With r²SCAN, we obtain for AgOsF₆ (R-3) a nearest neighbours (Os–F) of 1.89 Å and a nearest neighbours (Ag–F) of 2.42 Å.
With r2SCAN+rVV10, we obtain for calcium zirconium selenide (P6₃/mmc) a nearest neighbours (Zr–Se) of 2.66 Å and a nearest neighbours (Ca–Se) of 3.48 Å.
Calculations on BaMg₂In (Cmcm) with r²SCAN yield a nearest neighbours (Mg–In) of 2.95 Å and a nearest neighbours (Ba–Mg) of 3.64 Å.
Calculations on Rb₃K₃CrCl₈ (C2/m) with r2SCAN+U+rVV10 yield a nearest neighbours (Cr–Cl) of 2.45 Å, a nearest neighbours (K–Cl) of 3.08 Å and a nearest neighbours (Rb–Cl) of 3.20 Å.
With r2SCAN+rVV10, we obtain for KLaTeSe (R3m) a nearest neighbours (La–Se) of 3.04 Å, a nearest neighbours (La–Te) of 3.22 Å and a nearest neighbours (K–Se) of 3.38 Å.
With r²SCAN, we obtain for Pr4Pd10In21 (C2/m) a nearest neighbours (Pd–In) of 2.66 Å and a nearest neighbours (Pr–In) of 3.20 Å.
With r2SCAN+U, we obtain for MgVO₃ (P-1) a nearest neighbours (V–O) of 1.78 Å and a nearest neighbours (Mg–O) of 2.02 Å.
Calculations on NdZnB₅O₁₀ (P2₁/c) with r²SCAN yield a nearest neighbours (B–O) of 1.34 Å, a nearest neighbours (Zn–O) of 2.04 Å and a nearest neighbours (Nd–O) of 2.34 Å.
Calculations on Sr₃P₁₄ (P2₁/c) with r²SCAN yield a nearest neighbours (P–P) of 2.15 Å and a nearest neighbours (Sr–P) of 3.16 Å.
With r²SCAN, we obtain for La₂RhIrSn₄ (Amm2) a nearest neighbours (Rh–Sn) of 2.55 Å, a nearest neighbours (Ir–Sn) of 2.56 Å and a nearest neighbours (La–Sn) of 3.44 Å.
With r2SCAN+rVV10, we obtain for C₂₀H₃₆Sn₂ (P-1) a nearest neighbours (C–H) of 1.09 Å, a nearest neighbours (C–C) of 1.38 Å and a nearest neighbours (Sn–C) of 2.14 Å.
With r2SCAN+U, we obtain for Cr(BF₄)₂ (C2/c) a nearest neighbours (B–F) of 1.36 Å and a nearest neighbours (Cr–F) of 2.02 Å.
With r2SCAN+rVV10, we obtain for Ba2Cu2SbP (P-6m2) a nearest neighbours (Cu–P) of 2.53 Å, a nearest neighbours (Cu–Sb) of 2.53 Å and a nearest neighbours (Ba–Cu) of 3.36 Å.
With r²SCAN, we obtain for Pd₇As (Fm-3m) a nearest neighbours (Pd–As) of 2.77 Å and a nearest neighbours (Pd–Pd) of 2.77 Å.
Calculations on RbLiSnTe2 (C2/m) with r2SCAN+rVV10 yield a nearest neighbours (Li–Te) of 2.74 Å, a nearest neighbours (Sn–Te) of 2.92 Å and a nearest neighbours (Rb–Te) of 3.76 Å.
Calculations on Ca₃Ge₃Si (C2/m) with r²SCAN yield a nearest neighbours (Ge–Si) of 2.50 Å, a nearest neighbours (Ge–Ge) of 2.57 Å and a nearest neighbours (Ca–Ge) of 2.97 Å.